First-principles data

Ba3PtZn3 in C2/m, No. 12 by DFT (r2SCAN) → energy above hull 46 meV/atom, cohesive energy 2.72 eV/atom, states at Fermi level 0.59 per eV per atom, unenhanced Sommerfeld coefficient 9.66 mJ/(mol K²), density 6.24 g/cm³, formation energy with spin-orbit coupling -0.395 eV/atom